{"compound": "Ti2SiBiTe2", "space_group": "P-4m2", "method": "r²SCAN+rVV10", "unit-cell volume (Z = 1) [Å³]": 128.5}
{"compound": "KAlSTe", "space_group": "Pmm2", "method": "PET-OMAD-S (machine-learned potential)", "unit cell volume (Z = 1) [Å³]": 125.9, "volume per atom [Å³]": 31.48}
{"compound": "ZrPtAl", "space_group": "P6₃/mmc", "method": "DFT-HSE06", "unit cell volume [Å³]": 102.8, "number of atoms in the cell": 6, "volume per atom [Å³]": 17.14}
{"compound": "Mo₆Al₇", "space_group": "R-3m", "method": "EAM (force field)", "remark": "doubtful: it relaxed to a cell whose proportions differ from the given one's by over 8%", "cell volume (hexagonal axes) [Å³]": 633.0, "number of formula units Z": 3}
{"compound": "TaAsBr", "space_group": "R3m", "method": "PBE+D3(BJ)", "unit cell volume (hexagonal axes, Z = 3) [Å³]": 194.2}
{"compound": "HfZr₃C₄", "space_group": "Pm-3m", "method": "rSCAN", "unit cell volume [Å³]": 102.9, "number of formula units Z": 1}
{"compound": "BiInS₃", "space_group": "Pnma", "method": "DFT-r2SCAN", "cell volume V (Z = 4) [Å³]": 490.6}
{"compound": "RbNa₂TaP₈", "space_group": "P4/nnc", "method": "r²SCAN+rVV10", "unit cell volume [Å³]": 626.2, "number of formula units Z": 2}
{"compound": "InGaAlSb₃", "space_group": "Imm2", "method": "DFT-PBEsol", "unit-cell volume (12 atoms) [Å³]": 369.1}
{"compound": "TiMoCAs", "space_group": "P-6m2", "method": "rVV10", "unit cell volume [Å³]": 109.0, "number of formula units Z": 2}
{"compound": "YAgTe₂", "space_group": "Amm2", "method": "r²SCAN+rVV10", "unit cell volume [Å³]": 223.7, "number of atoms in the cell": 8}
{"compound": "Hg4STe2Se", "space_group": "Pmm2", "method": "DFT (LDA)", "unit cell volume [Å³]": 237.4, "number of atoms in the cell": 8}
{"compound": "VMo₂S₄", "space_group": "C2/m", "method": "DFT-PBE", "cell volume (14 atoms) [Å³]": 226.5}
{"compound": "HfZrSnS6", "space_group": "Cm", "method": "DFT (LDA)", "unit cell volume (18 atoms) [Å³]": 387.2, "volume per atom [Å³]": 21.51}
{"compound": "Na3VTe4", "space_group": "R3m", "method": "DFT-HSE06", "volume of the unit cell (hexagonal axes) [Å³]": 741.2, "number of atoms in the cell": 24, "volume per atom [Å³]": 30.88}
{"compound": "bcc Li", "method": "PET-MAD-S 1.6 (machine-learned potential)", "unit cell volume [Å³]": 42.73, "number of atoms in the cell": 2}
{"compound": "GaAl₄N₂As₃", "space_group": "I-4m2", "method": "DFT-HSE06", "unit cell volume [Å³]": 336.5, "number of formula units Z": 2}
{"compound": "EuSnI₄", "space_group": "P2₁", "method": "DFT-r2SCAN", "cell volume V [Å³]": 508.1, "number of atoms in the cell": 12}
{"compound": "Ni6BSi2", "space_group": "P-62m", "method": "DFT-PBEsol", "cell volume V [Å³]": 89.71, "number of atoms in the cell": 9, "volume per atom [Å³]": 9.968}
{"compound": "AlHfBO₅", "space_group": "P-1", "method": "DFT-r2SCAN", "unit-cell volume [Å³]": 154.7, "number of formula units Z": 2, "volume per atom [Å³]": 9.670}
{"compound": "rock-salt ZnO", "space_group": "Fm-3m", "method": "LAK", "volume of the unit cell [Å³]": 80.89, "number of formula units Z": 4}
{"compound": "Sr16Nb8PO24N7", "space_group": "P2/m", "method": "DFT-r2SCAN", "unit cell volume [Å³]": 858.5, "number of formula units Z": 1}
{"compound": "Ba₂NiPtO₆", "space_group": "P3m1", "method": "MACE-MPA-0 (machine-learned potential)", "remark": "doubtful", "unit cell volume (10 atoms) [Å³]": 146.4, "volume per atom [Å³]": 14.64}
{"compound": "ordered Ca₃AsCl₁.₅Br₁.₅", "space_group": "Pmmm", "method": "PET-OMat-S+D3(BJ) (machine-learned potential)", "unit cell volume (14 atoms) [Å³]": 389.3, "volume per atom [Å³]": 27.81}